Simulation summary

| crystal | space group | functional | result |
|---|---|---|---|
| ScAuSn | P-62m | GGA-PBEsol | unit cell volume (Z = 3) 185.8 Å³; volume per atom 20.65 Å³ |
| Al₃BP₄ | R3m | GGA-PBEsol | unit cell volume (hexagonal axes, Z = 3) 437.9 Å³; volume per atom 18.25 Å³ |
| Fr₂TlInF₆ | Fm3̄m | r2SCAN meta-GGA | unit cell volume 862.8 Å³; number of formula units Z 4; volume per atom 21.57 Å³ |
| Li₄GeC₄ | P2₁/m | GGA-PBEsol | conventional cell volume (18 atoms) 227.2 Å³ |
| P2Te4O13 | P21/c | r2SCAN+D4 | conventional cell volume 1046 Å³; number of formula units Z 4; volume per atom 13.76 Å³ |
| In₅C₃N | P6₃mc | r2SCAN meta-GGA | cell volume V 301.0 Å³; number of formula units Z 2 |
| Ru₃Pt | I4/mmm | PET-OMat-S (machine-learned potential) | volume of the unit cell 226.8 Å³; number of atoms in the cell 16 |
| FeOsF6 | P-1 | r2SCAN+U | cell volume 104.4 Å³; number of formula units Z 1 |
| BaMgCu₂P₂ | P3̄m1 | r2SCAN meta-GGA | volume of the conventional unit cell 112.3 Å³; number of atoms in the cell 6 |
| GaAlAsSb | Pmm2 | r2SCAN+rVV10 | conventional cell volume (4 atoms) 102.9 Å³; volume per atom 25.72 Å³ |
| Ta4Zr2C3 | P31m | r2SCAN meta-GGA | unit cell volume 132.9 Å³; number of atoms in the cell 9 |
| NaAlF4 | R-3m | r2SCAN meta-GGA | unit-cell volume (hexagonal axes, 54 atoms) 724.1 Å³ |
| MnFe₅ | P2/m | GGA-PBEsol | unit cell volume (Z = 1) 64.57 Å³ |
| MgTa₂Pt₄Zn | R3̄m | optB88-vdW | volume of the conventional unit cell (hexagonal axes) 392.1 Å³; number of formula units Z 3; volume per atom 16.34 Å³ |
| (NH₄)₃NaSn₄F₁₂ | P1 | r2SCAN meta-GGA | unit cell volume (32 atoms) 399.7 Å³ |
| KCuZnTe₂ | I4̄m2 | r2SCAN+rVV10 | unit cell volume 266.1 Å³; number of formula units Z 2; volume per atom 26.61 Å³ |
| Ni₂GaSb | Pmn2₁ | PET-OMat-S (machine-learned potential) | unit-cell volume (8 atoms) 123.3 Å³ |
| RuCu₈ | I4/mmm | GGA-PBEsol | unit-cell volume (18 atoms) 209.8 Å³ |
| CeYPaO₆ | P3m1 | r2SCAN meta-GGA | conventional cell volume (9 atoms) 118.5 Å³ |
| AgInTe₂ | I4̄2d | WC | cell volume 539.4 Å³; number of atoms in the cell 16 |
| YTi₂Si₂ | P3̄m1 | GGA-PBEsol | volume of the conventional unit cell (5 atoms) 101.2 Å³ |
| Cr₅Sn | C2/m | r2SCAN meta-GGA | unit cell volume 181.8 Å³; number of atoms in the cell 12 |
| LaLuIrO6 | P312 | r2SCAN meta-GGA | unit cell volume (Z = 1) 130.3 Å³ |
| CsRb₃P₂F₁₀ | Pmm2 | r2SCAN meta-GGA | unit-cell volume (16 atoms) 311.4 Å³; volume per atom 19.47 Å³ |